Calculated properties

## chalcopyrite CuAlS2 (I-42d), temperature: 300, grain: 20
Boltzmann equation in PBEsol results
mean lattice thermal conductivity at 300 K by the Boltzmann equation in PBEsol: 8.09 W/(m K)
lattice thermal conductivity in its worst direction at 300 K by the Boltzmann equation in PBEsol: 7.96 W/(m K)
ratio of the best direction's lattice thermal conductivity to the worst's at 300 K by the Boltzmann equation in PBEsol: 1.05
mean width of the phonons, as a share of their frequency, at 300 K by the Boltzmann equation in PBEsol: 2.29 %
share of the lattice thermal conductivity that is tunnelling between modes at 300 K by the Boltzmann equation in PBEsol: 1.48 %
mean lattice thermal conductivity in grains of 20 nm at 300 K by the Boltzmann equation in PBEsol: 1.46 W/(m K)

## chalcopyrite CdSiAs2, temperature: 300
Boltzmann equation in PBEsol results
mean lattice thermal conductivity at 300 K by the Boltzmann equation in PBEsol: 6.42 W/(m K)
lattice thermal conductivity in its worst direction at 300 K by the Boltzmann equation in PBEsol: 5.89 W/(m K)
ratio of the best direction's lattice thermal conductivity to the worst's at 300 K by the Boltzmann equation in PBEsol: 1.14
mean width of the phonons, as a share of their frequency, at 300 K by the Boltzmann equation in PBEsol: 1.16 %
share of the lattice thermal conductivity that is tunnelling between modes at 300 K by the Boltzmann equation in PBEsol: 1.73 %